DFT results

When the (110) surface of MgMnGa4Se8 in P-4 (ending in half a plane of Ga2Se4 over MgMnGa2Se4, from the bulk band edges) is calculated with DFT-HSE06, the surface ionization energy is 7.09 eV. We ran r2SCAN+rVV10 shifted to the HSE06 gap on C4H12AlLi in P21/c and found that its static refractive index n(0) is 1.56, its ε_inf is 2.44, its n at 589 nm is 1.58, its static electronic birefringence is 0.009, its refractive-index anisotropy at 589 nm is 0.011 and its Abbe number is 48. We ran DFT-r2SCAN on the gadolinium thulium molybdenum oxide Gd₇TmMo₁₂O₄₈ in Cm and found that its theoretical density is 4.52 g/cm³ and its formation energy with respect to competing phases is 10 meV/atom. We ran DFT-r2SCAN on intermetallic V₂Co₃Pt₃ in Pmmm and found that its E_f is -0.34 eV per atom. When intermetallic La₆ZnGa₅ in Immm is calculated with DFT-r2SCAN, the σ_abs/V for a small spherical nanoparticle in water at λ = 400–700 nm is 16 μm²/μm³ and the σ_abs/V for a small spherical nanoparticle in water at λ = 700–1350 nm is 3.6 μm²/μm³. We ran DFT-HSE06 on the cesium sodium gallium phosphide Cs₂NaGaP₂ in Ibam and found that its theoretical direct gap Eg^dir is 2.21 eV and its theoretical Eg (with SOC) is 2.15 eV. We ran DFT-r2SCAN on intermetallic VMo₂Cr₃ in Cmmm and found that its unscreened free-electron (Drude) plasma energy is 5.91 eV, its minimum principal-axis bare plasma energy ħω_p,min is 5.48 eV, its energy of the lowest-lying plasmon is 10.86 eV, its opaque-surface solar absorptance α_sol is 39 %, its fraction of daylight transmitted by a 10-nm-thick film is 11 % and its spectral width of the indefinite-permittivity range is 0.00 eV. When Sr3GaSb3 in Cmce is calculated with r2SCAN+rVV10, the E_f is -1.06 eV per atom. We ran DFT-r2SCAN on intermetallic La₂Pd₉Bi in P4/mmm and found that its Im ε_inter at ħω = 3 eV is 17 and its Im ε_inter at ħω = 5 eV is 9.9. When Sn₂Sb₂Se₅ in P3̄m1 is calculated with DFT-HSE06, the theoretical electronic band gap is 0.38 eV. We ran r2SCAN+rVV10 on RbHgBrF2 in P21/m and found that its hole effective mass along the a axis is 4.3 m₀, its hole effective mass along [010] is 5.6 m₀ and its out-of-plane hole effective mass (⊥ ab) is 35 m₀. We ran r2SCAN+rVV10 on a V₂AlC (0001)/PtSe₂ (0001) junction and found that its separation work is 2.53 J m-2, its shortest interfacial contact distance is 2.36 Å and its interfacial contact potential is 0.0490 eV. When the samarium zirconium sulfide Sm₂ZrS₅ in Pnma (300 K) is calculated with DFT-r2SCAN, the cubic anharmonicity of the forces at classical thermal amplitudes as a percentage of the harmonic term is 16, the percentage contribution of four-phonon processes to the scattering of heat-carrying phonons is 3 and the Wigner coherence term as a percentage of total κL is 9. We ran DFT-r2SCAN on Sc3RuPt2Ga3 in P-62m and found that its elastic constant C11 is 232 GPa, its elastic constant C12 is 118 GPa, its elastic constant C13 is 102 GPa, its elastic constant C33 is 159 GPa and its elastic constant C44 is 56.6 GPa. When a Ti₂AlC (0001)/GeS (100) junction is calculated with r2SCAN+rVV10, the shortest interfacial contact distance is 2.34 Å and the interface dipole is 0.98 eV. When SiB3 in Imma is calculated with DFT-r2SCAN, the minimum B–B interatomic distance is 1.72 Å and the closest Si–B contact distance is 1.98 Å. We ran DFT-r2SCAN on Ba3V2O8 in R-3m and found that its bulk modulus K is 79 GPa. When a single Gd ↔ Zn site swap in Gd₂Zn(SO₄)₂(TeO₃)₂ in P1̄ (charge: 0) is calculated with DFT-r2SCAN, the formation energy of a pair of neighbouring anti-site defects is 2.26 eV. We ran DFT-r2SCAN on the calcium copper germanide CaCuGe₃ in I4mm and found that its spectral width of the indefinite-permittivity range is 0.00 eV and its mean imaginary part of the interband dielectric function from 800 to 2500 nm is 31. We ran DFT-HSE06 on Sn₂Ge₂SeSTe₂ in Pc (2/2 superlattice) and found that its volume per atom is 27.2 A^3/atom. We ran r2SCAN+rVV10 on the rubidium silver mercury chloride Rb₃AgHg₂Cl₈ in P3̄m1 and found that its avg. Bader vol. (Rb) is 30.2 Å^3, its avg. Bader vol. (Ag) is 18.1 Å^3, its avg. Bader vol. (Hg) is 25.0 Å^3 and its avg. Bader vol. (Cl) is 33.6 Å^3. When CBrN in Pmmn (+1.6% equibiaxial strain in (010), other strain components zero) is calculated with optB88-vdW, the theoretical electronic band gap is 4.94 eV. We ran r2SCAN+rVV10 on Ge₂₈Te₂₂Se₇S₄₃ glass (remark: a learned potential made the glass; this method failed its lab check; its conductivities tend to be low) and found that its Allen–Feldman κ at 100 K is 0.127 W/(m·K), its Allen–Feldman κ at 150 K is 0.138 W/(m·K), its Allen–Feldman κ at 200 K is 0.144 W/(m·K), its Allen–Feldman κ at 250 K is 0.148 W/(m·K), its Allen–Feldman κ at 400 K is 0.152 W/(m·K) and its Allen–Feldman κ at 500 K is 0.153 W/(m·K). We ran DFT-r2SCAN on intermetallic Ti₄PdCu in Cmmm and found that its unscreened free-electron (Drude) plasma energy is 3.61 eV, its minimum principal-axis bare plasma energy ħω_p,min is 3.42 eV, its energy of the lowest-lying plasmon is 13.85 eV, its plasmonic quality factor −ε1/ε2 at 633 nm is 0.13, its opaque-surface solar absorptance α_sol is 39 % and its fraction of daylight transmitted by a 10-nm-thick film is 17 %.